First-principles data

formula, symmetry, method, remark, result
YInRu₂O₇ (yttrium indium ruthenium oxide), Imma, HSE, not the ground state, unit cell volume (Z = 4) 506.0 Å³
Ca4SnO5, I4, r²SCAN+rVV10, -, unit cell volume (20 atoms) 283.6 Å³
Cd₂Ca₂SiGe, Imma, HSE, -, unit cell volume 569.4 Å³; number of formula units Z 4
CaMg₂Ga₆ intermetallic, Immm, r²SCAN, -, unit cell volume (Z = 2) 360.9 Å³
AlGaInBSb₄, P222, r²SCAN, -, unit cell volume 220.0 Å³; number of atoms in the cell 8
Ni₂K₂Si₂O₇, P3̄1m, PBE+U, -, unit cell volume 150.2 Å³; number of formula units Z 1
NiCu₆ intermetallic, R3̄m, GGA-PBEsol, -, unit cell volume (hexagonal axes) 235.9 Å³; number of formula units Z 3
mixed-valence perovskite AuCsBr₃, -, r²SCAN, -, unit cell volume 698.8 Å³; number of formula units Z 4
MgScZr6Si8, C2, GGA-PBE, -, unit cell volume (32 atoms) 569.3 Å³; volume per atom 17.79 Å³
BiSrS₂Cl, C2/m, r²SCAN, -, unit cell volume 587.7 Å³; number of formula units Z 4
ordered Ta₀.₅Nb₀.₅P, Pc, GGA-PBEsol, -, unit cell volume (8 atoms) 123.9 Å³
ScAu8Ag2, C2/m, GGA-PBEsol, -, unit cell volume 375.6 Å³; number of atoms in the cell 22